{"formula": "EuOH", "sg": "R-3m", "case": "-1.5% biaxial strain in the (0001) plane", "xc": "DFT-r2SCAN", "remark": "without LO-TO splitting", "maximum zone-center phonon frequency (no LO-TO splitting) [cm^-1]": 957}
{"formula": "X2-LSO", "case": "free carriers (electrons)", "xc": "HSE06 + spin-orbit coupling", "peak relaxation-time-normalized power factor at 300 K [×10¹⁰ W/(m K² s)]": 2.8, "peak relaxation-time-normalized power factor at 600 K [×10¹⁰ W/(m K² s)]": 7.6, "peak relaxation-time-normalized power factor at 900 K [×10¹⁰ W/(m K² s)]": 14}
{"formula": "BeGaNS", "sg": "Pca21", "xc": "DFT-r2SCAN", "magnetization M [μB/atom]": 0.0}
{"formula": "K2HgThI6", "sg": "R3", "xc": "r2SCAN+rVV10", "avg. Bader charge (K) [e]": 0.84, "avg. Bader charge (Hg) [e]": -0.04, "avg. Bader charge (Th) [e]": 2.25, "avg. Bader charge (I) [e]": -0.65}
{"formula": "rhombohedral Ga2Al5P4Bi3", "sg": "R3m, no. 160", "xc": "PET-OMAD-S (machine-learned potential)", "cell volume per atom [Å³/atom]": 25}
{"formula": "C18H10Cl2N2", "sg": "P21/c", "xc": "r2SCAN+rVV10", "occupation n_2p per C atom": 2.7, "VBM-referenced center of mass of the occupied C 2p partial DOS [eV]": -5.47, "occupation n_1s per H atom": 0.6, "VBM-referenced center of mass of the occupied H 1s partial DOS [eV]": -6.85, "occupation n_2p per N atom": 3.6, "VBM-referenced center of mass of the occupied N 2p partial DOS [eV]": -6.53}
{"formula": "beta-beryllium oxide", "case": "lithium at an interstitial site", "xc": "DFT-HSE06", "(+/0) CTL above the VBM [eV]": 7.72, "(+/0) CTL below the CBM [eV]": 1.42}
{"formula": "orthorhombic BaSbO2Cl", "sg": "Cmcm, no. 63", "case": "iron replacing antimony, Δμ at the growth limit of lowest defect ΔH_f", "xc": "r2SCAN with HSE06 band edges", "formation energy at the VBM for charge state +1 [eV]": 0.37, "formation energy at the VBM for charge state 0 [eV]": 0.74, "formation energy at the VBM for charge state -1 [eV]": 2.94}
{"formula": "orthorhombic zirconium pentatelluride (ZrTe5)", "sg": "Cmcm, no. 63", "xc": "r2SCAN + spin-orbit coupling", "remark": "The undoped crystal's own electrons and holes change the coefficient by 10 μV/K or more up to 10¹⁹ per cm³ at 300 K, up to 10²⁰ at 600 K and up to 10²⁰ at 900 K, and the second set's often at heavier doping and lower temperature too. Those values, of which some even have their sign reversed, hang on the gap, and on giving electrons and holes the same relaxation time. r2SCAN usually makes a gap too narrow. HSE06 gives these bands a gap of 0.07 eV", "intrinsic Seebeck coefficient along the a axis at 300 K [μV K⁻¹]": -55, "intrinsic Seebeck coefficient along the a axis at 600 K [μV K⁻¹]": -25, "Seebeck coefficient along b at zero doping and T = 600 K [μV K⁻¹]": -215, "Seebeck coefficient along b at zero doping and T = 900 K [μV K⁻¹]": -197}
{"formula": "orthorhombic CsCuSc2S4", "sg": "Cmcm, no. 63", "xc": "DFT-r2SCAN", "energy above the convex hull [meV atom⁻¹]": 66, "atomization energy per atom [eV/atom]": 4.76, "density [g/cm³]": 3.94}
{"formula": "rhombohedral Pb3Ge6C", "sg": "R3m, no. 160", "case": "keeping the Sn3Ge6C lattice", "xc": "DFT-PBEsol", "mean nearest-neighbour distance [Å]": 2.420, "average Pb-site bond length (first coordination sphere) [Å]": 2.674}
{"formula": "orthorhombic LuSe2", "sg": "Pmmn, no. 59", "case": "uniaxial strain ∥ [100]: -1.5%", "xc": "PET-OMat-S (machine-learned potential)", "strain energy E_s [meV atom⁻¹]": -10.01, "longitudinal stress in uniaxial tension (+) or compression (−) [GPa]": -1.183}